First-principles data

MgNb4O10 (P1, #1) by r2SCAN meta-GGA => heat capacity per unit mass at constant volume and 298 K 0.503 J/g·K
gold(111)/ceria(111) interface by r2SCAN+rVV10 with HSE06 band edges => Φ_Bn 0.97 eV
EuZrS3 (Pnma, #62) by r2SCAN meta-GGA => bulk modulus B_0 75 GPa
V5Mo (P-3m1, #164) by PET-OMAD-S (machine-learned potential) => frequency of the lowest Γ-point optical mode (negative values denote imaginary frequencies) 153.3 cm^-1
Sr2ZnAsN (P21/m) by r2SCAN meta-GGA => heat of formation -1.0 eV atom⁻¹
Ca4MgCu (F-43m, #216) by r2SCAN meta-GGA => density of electronic states at ε_F 0.94 per eV per atom
Zr6CrSn2 (P-62m, #189) by r2SCAN meta-GGA => density of electronic states at ε_F 0.70 per eV per atom
Ti4CrAl3 (P4/mmm, #123) by r2SCAN meta-GGA => shear modulus 51 GPa, Young modulus 133 GPa
KTaO3 (R-3) by DFT (PBEsol) => shear modulus (VRH average) 34.97 GPa, polycrystalline Young's modulus (Hill) 91.58 GPa, ΔE (vs. Pm-3m phase) 46.57 meV atom⁻¹, Poisson's ratio (Voigt–Reuss–Hill average) 0.309, speed of sound (longitudinal, polycrystalline) 4.643 km s⁻¹; vs measured: KTaO3 (Pm-3m): shear modulus 124 GPa, Young's modulus 316 GPa, Poisson's ratio 0.27
ordered ScSe0.2S0.8 (R-3m, #166) by r2SCAN meta-GGA => bulk modulus B_0 102 GPa
Cd3Zn3S2Te4 (P3m1, #156), +1.12% shear deformation between [1-100] and [0001] by r2SCAN meta-GGA => frequency of the lowest Γ-point optical mode (negative values denote imaginary frequencies) 20.07 cm^-1
MgNiO2 (I41/amd, #141) by r2SCAN+U shifted to the HSE06 gap => n(0) 1.93, clamped-ion dielectric permittivity ε(∞) 3.72, real part of the complex refractive index at 589 nm 1.97, birefringence Δn at long wavelengths 0.065, birefringence Δn at 589 nm 0.078, Abbe value 34